DFT results

ScMn2In4 (I4/mmm) was studied in MACE-MPA-0 (machine-learned potential), where its incompressibility equals 62 GPa.
Within hybrid DFT (HSE06), NaScBr3 (P-1) is found to have a computed band-gap energy of 1.15 eV.
La3Y2ScTe6 (C2/m) was studied in r²SCAN+rVV10, where its plasma frequency equals 4.33 eV, its vF,rms equals 5.81 ×10⁵ m/s, its resistivity–mean free path product (ρλ) equals 16.2 ×10⁻¹⁶ Ω m², its smallest intraband plasma frequency equals 4.21 eV, its highest plasma frequency ωp in any direction equals 4.53 eV and its best-axis ρλ equals 15.0 ×10⁻¹⁶ Ω m².
Ta3WOs (I4mm) (spin-orbit: if heavy) was studied in the Boltzmann equation for a metal (on r²SCAN's electron-phonon coupling, with PBEsol's spin-orbit correction), where its resistivity due to phonon scattering at room temperature, calculated with the r2SCAN functional and any correction for spin-orbit interaction equals 7.46 μΩ·cm, its ρel-ph (T = 300 K, lowest-resistivity direction) equals 6.06 μΩ·cm, its electrical resistivity anisotropy ratio (max/min) equals 2.29, its electronic mean free path ℓ at room temperature from r²SCAN, with any spin–orbit coupling correction included equals 28.7 nm, its Drude momentum relaxation time of electrons at room temperature in r2SCAN, with any spin-orbit coupling correction included equals 35.1 fs and its electrical resistivity of a square nanowire 8 nm wide at room temperature (r2SCAN, with any SOC correction) equals 28.4 μΩ·cm.
H4N2SO2 (Fdd2) was studied in r²SCAN+rVV10, where its splitting of the top two valence bands equals 0.20 eV.
In2S3 (indium(III) sulfide) (Pbam) was studied in r²SCAN+rVV10, where its occupation n_5s per In atom equals 0.9, its centroid of the occupied In 5s PDOS (E_VBM = 0) equals -5.73 eV, its occupation n_5p per In atom equals 1.5, its occupation n_3p per S atom equals 4.6 and its centroid of the occupied S 3p PDOS (E_VBM = 0) equals -2.11 eV.
Within DFT (r2SCAN), CaCu6Zn6 (Immm) is found to have a mean atoms-in-molecules (AIM) basin volume for Ca of 12.8 Å3, a mean atoms-in-molecules (AIM) basin volume for Cu of 13.7 Å3 and a mean atoms-in-molecules (AIM) basin volume for Zn of 14.5 Å3.
Ba3Si4As6 (P2_1/m) was studied in r²SCAN+rVV10, where its centroid of the occupied As 4p PDOS (E_VBM = 0) equals -2.47 eV.
KZnCrF6 (P-31c) was studied in r²SCAN with spin–orbit coupling, where its Cr orbital moment for magnetization along the c axis equals -0.026 μB and its Cr orbital moment for magnetization along [1 −1 0] equals -0.026 μB.
Within r²SCAN+rVV10, C23H19N3S2 (C2) is found to have a principal component of the electric field gradient at the sulfur site of -21.1 ×10²¹ V/m², an electric field gradient asymmetry η at the sulfur nucleus of 0.79, a S NQCC (absolute value) of 35.4 MHz and a highest ν_NQR(S) of 19.5 MHz.
Within DFT (r2SCAN), Co70Si18Nb12 glass (remark: a learned potential made the glass) is found to have a material density of 8.139 g/cm³, a ⟨CN⟩ of 12.49, an average bond length of 2.567 angstrom and a ΔEf of -0.103 eV per atom.
YLu3Co4 (Cm) was studied in DFT (PBEsol), where its incompressibility equals 87 GPa.
Within DFT (r2SCAN), CaZrRh2 (P4/mmm) is found to have a lightness (L*) of 73, a CIE 1976 a* coordinate of 1, a CIELAB b* of 10 and a chroma (C*ab) of 10.
Ti2RhGa (F-43m) was studied in DFT (r2SCAN), where its cell volume per atom equals 15.0 Å^3/atom.
Within Meep, on r²SCAN+rVV10, Tb3Ni13B2 (P6/mmm) is found to have a polarization extinction ratio (PER) of the wire grid at 365 nm of 23.9 dB and a transmission of the wire grid at 365 nm of 66 %.
Within r²SCAN and r²SCAN+rVV10, MgCd3Te4 (Amm2) (remark: signs depend on the cell's orientation) is found to have an electronic part of the linear electro-optic coefficient r51 of -4.02 pm/V, an electronic part of the linear electro-optic coefficient r13 of -3.99 pm/V, an electronic part of the linear electro-optic coefficient r42 of 3.84 pm/V, an electronic part of the linear electro-optic coefficient r23 of 3.84 pm/V and an electronic part of the linear electro-optic coefficient r33 of 0.10 pm/V.
HfVO4 (I41md) was studied in r²SCAN+U, where its μ_V equals 0.83 μB.
The (10-1) face of CuC12As4N12F31 (P1) was studied in r²SCAN+rVV10 (remark: perhaps lowered by a distortion), where its E_surf equals 0.09 J/m2.
a tetragonal SrGa4 (101) contact to hexagonal SrP (10-10) was studied in r²SCAN+rVV10 with HSE06 band edges (remark: this method failed a lab check: a barrier's change between two metals on one substrate), where its n-type barrier height equals 0.405 eV and its p-type barrier height equals 0.731 eV.
hexagonal HoInO3 was studied in DFT (r2SCAN), where its incompressibility equals 164 GPa.
Co(BrO4)2·6H2O (P-3m1) was studied in r²SCAN+rVV10, where its incompressibility equals 23 GPa.
Within hybrid DFT (HSE06), Mg4V3O7 (R-3) is found to have a cell volume per atom of 9.5 Å^3/atom.
The O 1s core level of BiFeO3 (R3m) was studied in hybrid DFT (HSE06), where its binding energy EB (E_VBM = 0) equals 526.51 eV.
Within hybrid DFT (HSE06), Au2CuSbS4 (I-42m) is found to have a DOS within ~0.2 eV of EF of 0.055 states/eV per atom.
Within r²SCANh, ZnAl2GeN4 (I-42m) is found to have a magnetization M of 0.00 Bohr magnetons per atom.
Within hybrid DFT (HSE06), BSi2P (I-42d) (at 4 GPa) is found to have a lowest ω_opt(Γ) (< 0 if imaginary) of 211.0 cm⁻¹.
Within DFT (r2SCAN), Li2AgNp3S8 (R3m) is found to have a cell volume per atom of 24.1 Å^3/atom.
CaMg2Zn2Ga2 (R-3m) was studied in DFT (r2SCAN), where its principal component of the electric field gradient at the calcium site equals -0.25 ×10²¹ V/m², its electric field gradient asymmetry η at the calcium nucleus equals 0.00, its Ca NQCC (absolute value) equals 0.244 MHz, its highest ν_NQR(Ca) equals 0.052 MHz, its principal component of the electric field gradient at the magnesium site equals 0.08 ×10²¹ V/m² and its electric field gradient asymmetry η at the magnesium nucleus equals 0.00.
Within DFT (r2SCAN), W5Ir6Pt (Immm) is found to have a formation energy from the elements of -0.26 eV per atom.
Within DFT (r2SCAN), BeCo2O4 (P6_3mc) is found to have an incompressibility of 249 GPa.
C2H7Cl2MnNO2 (C2/c) was studied in r²SCAN+U+rVV10, where its largest sphere-integrated spin magnetisation equals 4.21 μB and its ΔE (lowest non-altermagnetic order minus lowest altermagnetic order) equals 0.0 meV per magnetic atom.
Within DFT (r2SCAN), CrCu7 (Fm-3m) is found to have a lightness (L*) of 85, a CIE 1976 a* coordinate of -1, a CIELAB b* of 8 and a chroma (C*ab) of 9.